{"compound": "RuBe3", "space_group": "Fm-3m, no. 225", "method": "r2SCAN", "conventional cell volume [Å³]": 150.2, "number of formula units Z": 4}
{"compound": "C15 ZrCo2", "space_group": "Fd-3m, no. 227", "method": "LAK", "conventional cell volume [Å³]": 362.4, "number of formula units Z": 8, "volume per atom [Å³]": 15.10}
{"compound": "NaLaHf2O6", "space_group": "Fm-3m, no. 225", "method": "PET-MAD-S 1.6 (machine-learned potential)", "conventional cell volume (Z = 4) [Å³]": 545.9}
{"compound": "Cs2NaP", "space_group": "P63/mmc", "method": "PBEsol", "conventional cell volume [Å³]": 302.9, "number of atoms in the cell": 8}
{"compound": "BaU2O7", "space_group": "I4/mmm, no. 139", "method": "r2SCAN+rVV10", "conventional cell volume (20 atoms) [Å³]": 288.4}
{"compound": "CdZnSn2Sb4", "space_group": "Pc, no. 7", "method": "r2SCAN+rVV10", "conventional cell volume [Å³]": 522.9, "number of formula units Z": 2, "volume per atom [Å³]": 32.68}
{"compound": "CdI2-type HfTe2", "method": "r2SCAN+D3(BJ)", "conventional cell volume (3 atoms) [Å³]": 92.12}
{"compound": "SrGeTe2", "space_group": "R-3m, no. 166", "method": "PBEsol", "conventional cell volume (hexagonal axes) [Å³]": 372.0, "number of atoms in the cell": 12}
{"compound": "ordered Ga0.875Al0.125As", "space_group": "P3m1, no. 156", "method": "PBEsol", "conventional cell volume (16 atoms) [Å³]": 363.6}
{"compound": "Sc6Zn2CO", "space_group": "Fm-3m, no. 225", "method": "SevenNet-0 (machine-learned potential)", "conventional cell volume (40 atoms) [Å³]": 689.2}
{"compound": "Ti2NH", "space_group": "I41/amd, no. 141", "method": "r2SCAN", "conventional cell volume (16 atoms) [Å³]": 150.4}
{"compound": "YIrGe2", "space_group": "Cmcm, no. 63", "method": "PET-OMAD-S (machine-learned potential)", "conventional cell volume [Å³]": 304.5, "number of formula units Z": 4}
{"compound": "ZrNiSi", "space_group": "P63mc", "method": "HSE06", "conventional cell volume [Å³]": 90.61, "number of atoms in the cell": 6}
{"compound": "PdTe2Se3", "space_group": "Pm, no. 6", "method": "PBEsol", "conventional cell volume [Å³]": 144.7, "number of formula units Z": 1}
{"compound": "UOBr4", "space_group": "I4/m, no. 87", "method": "r2SCAN+D4", "conventional cell volume (12 atoms) [Å³]": 374.3, "volume per atom [Å³]": 31.19}
{"compound": "3R-LaCuO2", "method": "PBE", "conventional cell volume (hexagonal axes, 12 atoms) [Å³]": 220.4}